formula, symmetry, functional, ΘCW [K]
Fe4OF6, #15, r2SCAN+U, -155